First-principles data

Sn₂Pt₉Mn in P4/mmm
functional: r²SCAN
Mn 3d partial density of states at the Fermi level per eV per Mn atom: 0.21
Pt 5d partial density of states at the Fermi level per eV per Pt atom: 0.68
Sn 5s partial density of states at the Fermi level per eV per Sn atom: 0.081
Sn 5p partial density of states at the Fermi level per eV per Sn atom: 0.11

CuPt-ordered In₀.₅Ga₀.₅Sb
functional: r2SCAN+rVV10
In 5s partial density of states at the Fermi level per eV per In atom: 0.00
In 5p partial density of states at the Fermi level per eV per In atom: 0.001
Ga 4s partial density of states at the Fermi level per eV per Ga atom: 0.00
Ga 4p partial density of states at the Fermi level per eV per Ga atom: 0.001
Sb 5s partial density of states at the Fermi level per eV per Sb atom: 0.00
Sb 5p partial density of states at the Fermi level per eV per Sb atom: 0.005

Ga₂InIr₃ in P4/mmm
functional: r²SCAN
Ir 5d partial density of states at the Fermi level per eV per Ir atom: 0.39
In 5s partial density of states at the Fermi level per eV per In atom: 0.025
In 5p partial density of states at the Fermi level per eV per In atom: 0.11
Ga 4s partial density of states at the Fermi level per eV per Ga atom: 0.025
Ga 4p partial density of states at the Fermi level per eV per Ga atom: 0.090

BiPd₃Sb in C2/m
functional: r²SCAN
Pd 4d partial density of states at the Fermi level per eV per Pd atom: 0.27
Bi 6s partial density of states at the Fermi level per eV per Bi atom: 0.036
Bi 6p partial density of states at the Fermi level per eV per Bi atom: 0.50
Sb 5s partial density of states at the Fermi level per eV per Sb atom: 0.082
Sb 5p partial density of states at the Fermi level per eV per Sb atom: 0.33

ZrSc₃S₄ in P2/c
functional: r²SCAN
Sc 3d partial density of states at the Fermi level per eV per Sc atom: 0.84
Zr 4d partial density of states at the Fermi level per eV per Zr atom: 0.94
S 3p partial density of states at the Fermi level per eV per S atom: 0.069

AuBa₂Ge₃ in Fmmm
functional: r²SCAN
Ba 5d partial density of states at the Fermi level per eV per Ba atom: 0.18
Au 5d partial density of states at the Fermi level per eV per Au atom: 0.022
Ge 4s partial density of states at the Fermi level per eV per Ge atom: 0.007
Ge 4p partial density of states at the Fermi level per eV per Ge atom: 0.13

AuCu₄Dy in F4̄3m
functional: r²SCAN
Dy 5d partial density of states at the Fermi level per eV per Dy atom: 0.96
Cu 3d partial density of states at the Fermi level per eV per Cu atom: 0.17
Au 5d partial density of states at the Fermi level per eV per Au atom: 0.039

Rh₃NbZr₄ in P4/mmm
functional: r²SCAN
Zr 4d partial density of states at the Fermi level per eV per Zr atom: 0.65
Nb 4d partial density of states at the Fermi level per eV per Nb atom: 1.29
Rh 4d partial density of states at the Fermi level per eV per Rh atom: 0.45

Pd₁₂TaMg₃ in P4/mmm
functional: r²SCAN
Ta 5d partial density of states at the Fermi level per eV per Ta atom: 0.74
Pd 4d partial density of states at the Fermi level per eV per Pd atom: 0.77

IrPuLi in P4/nmm
functional: r²SCAN
Pu 6d partial density of states at the Fermi level per eV per Pu atom: 0.31
Pu 5f partial density of states at the Fermi level per eV per Pu atom: 1.70
Ir 5d partial density of states at the Fermi level per eV per Ir atom: 0.26

NiSc₂S in Cmcm
functional: r²SCAN
Sc 3d partial density of states at the Fermi level per eV per Sc atom: 0.94
Ni 3d partial density of states at the Fermi level per eV per Ni atom: 0.60
S 3p partial density of states at the Fermi level per eV per S atom: 0.063

BaCuCrTe3 in Cmcm
functional: r2SCAN+rVV10
Ba 5d partial density of states at the Fermi level per eV per Ba atom: 0.043
Cu 3d partial density of states at the Fermi level per eV per Cu atom: 0.15
Cr 3d partial density of states at the Fermi level per eV per Cr atom: 0.18
Te 5s partial density of states at the Fermi level per eV per Te atom: 0.007
Te 5p partial density of states at the Fermi level per eV per Te atom: 0.21

Mn22NiC6 in Fm-3m
functional: r²SCAN
Mn 3d partial density of states at the Fermi level per eV per Mn atom: 0.57
Ni 3d partial density of states at the Fermi level per eV per Ni atom: 0.33
C 2p partial density of states at the Fermi level per eV per C atom: 0.092

Zr4FeAg in P4/mcc
functional: r²SCAN
Zr 4d partial density of states at the Fermi level per eV per Zr atom: 0.81
Fe 3d partial density of states at the Fermi level per eV per Fe atom: 0.47
Ag 4d partial density of states at the Fermi level per eV per Ag atom: 0.051

Sc2ZrSn in P4/mmm
functional: r²SCAN
Sc 3d partial density of states at the Fermi level per eV per Sc atom: 0.87
Zr 4d partial density of states at the Fermi level per eV per Zr atom: 1.17
Sn 5s partial density of states at the Fermi level per eV per Sn atom: 0.007
Sn 5p partial density of states at the Fermi level per eV per Sn atom: 0.18

La2Rh4AlSi3 in P-4m2
functional: r²SCAN
La 5d partial density of states at the Fermi level per eV per La atom: 0.93
La 4f partial density of states at the Fermi level per eV per La atom: 0.10
Rh 4d partial density of states at the Fermi level per eV per Rh atom: 0.52
Al 3p partial density of states at the Fermi level per eV per Al atom: 0.65
Si 3p partial density of states at the Fermi level per eV per Si atom: 0.53

GaY₄TeS₂ in P2/m
functional: r²SCAN
Y 4d partial density of states at the Fermi level per eV per Y atom: 0.60
Ga 4s partial density of states at the Fermi level per eV per Ga atom: 0.005
Ga 4p partial density of states at the Fermi level per eV per Ga atom: 0.44
Te 5s partial density of states at the Fermi level per eV per Te atom: 0.005
Te 5p partial density of states at the Fermi level per eV per Te atom: 0.085
S 3p partial density of states at the Fermi level per eV per S atom: 0.059

SnHg₂Cs₃Br₉ in P3̄m1
functional: r2SCAN+rVV10
Hg 5d partial density of states at the Fermi level per eV per Hg atom: 0.018
Sn 5s partial density of states at the Fermi level per eV per Sn atom: 0.22
Sn 5p partial density of states at the Fermi level per eV per Sn atom: 0.031
Br 4p partial density of states at the Fermi level per eV per Br atom: 0.060

Ac₂SrK₃O₆ in C2/m
functional: r²SCAN
Sr 4d partial density of states at the Fermi level per eV per Sr atom: 0.063
Ac 6d partial density of states at the Fermi level per eV per Ac atom: 0.056
Ac 5f partial density of states at the Fermi level per eV per Ac atom: 0.096
O 2p partial density of states at the Fermi level per eV per O atom: 0.78

ScMgAuZn in F-43m
functional: r²SCAN
Sc 3d partial density of states at the Fermi level per eV per Sc atom: 1.21
Au 5d partial density of states at the Fermi level per eV per Au atom: 0.084
Zn 3d partial density of states at the Fermi level per eV per Zn atom: 0.012

AgPd₁₄Sb in P4/mmm
functional: r²SCAN
Pd 4d partial density of states at the Fermi level per eV per Pd atom: 1.23
Ag 4d partial density of states at the Fermi level per eV per Ag atom: 0.081
Sb 5s partial density of states at the Fermi level per eV per Sb atom: 0.086
Sb 5p partial density of states at the Fermi level per eV per Sb atom: 0.29

RhMnTi₂ in Fm3̄m
functional: r²SCAN
Ti 3d partial density of states at the Fermi level per eV per Ti atom: 0.22
Mn 3d partial density of states at the Fermi level per eV per Mn atom: 0.20
Rh 4d partial density of states at the Fermi level per eV per Rh atom: 0.084

Bi₂CuPt₇Sb₂ in I4/mmm
functional: r²SCAN
Pt 5d partial density of states at the Fermi level per eV per Pt atom: 0.49
Cu 3d partial density of states at the Fermi level per eV per Cu atom: 0.48
Bi 6s partial density of states at the Fermi level per eV per Bi atom: 0.051
Bi 6p partial density of states at the Fermi level per eV per Bi atom: 0.43
Sb 5s partial density of states at the Fermi level per eV per Sb atom: 0.048
Sb 5p partial density of states at the Fermi level per eV per Sb atom: 0.55

Y4MgRu2Zn in R-3m
functional: r²SCAN
Y 4d partial density of states at the Fermi level per eV per Y atom: 0.61
Ru 4d partial density of states at the Fermi level per eV per Ru atom: 0.44
Zn 3d partial density of states at the Fermi level per eV per Zn atom: 0.014